compound, space group, functional, result
dysprosium diselenide, P4/nmm, DFT-r2SCAN, volume of the conventional unit cell 136.4 Å³; number of formula units Z 2
Zn2AuZr, Cmcm, DFT-r2SCAN, unit cell volume 270.7 Å³; number of formula units Z 4
GeV3O9, P4/ncc, r²SCAN+U, unit cell volume (52 atoms) 727.5 Å³
SnAu, Pnma, DFT-PBEsol, volume of the conventional unit cell (8 atoms) 170.8 Å³
antiperovskite TlY3C, Pm-3m, PET-MAD-S 1.6 (machine-learned potential), unit cell volume 117.9 Å³; number of atoms in the cell 5
HfVCN, R3m, DFT-PBEsol, cell volume V (hexagonal axes) 122.4 Å³; number of formula units Z 3
Zr4I8BrCl3, Cm, rev-vdW-DF2, volume of the unit cell 1125 Å³; number of formula units Z 2
SnPdTl2Se4, I4/mcm, DFT-r2SCAN, cell volume V (32 atoms) 895.4 Å³; volume per atom 27.98 Å³
IrCuBa2Ge6, Amm2, DFT-r2SCAN, cell volume V 427.4 Å³; number of atoms in the cell 20; volume per atom 21.37 Å³
Hf2IrCu, Fm-3m, DFT-r2SCAN, unit cell volume 274.2 Å³; number of formula units Z 4
fluorite-type nickel disilicide, -, DFT-PBEsol, cell volume 156.7 Å³; number of formula units Z 4; volume per atom 13.05 Å³
In3GaP3Bi, Pmm2, DFT-PBE, cell volume V 224.3 Å³; number of atoms in the cell 8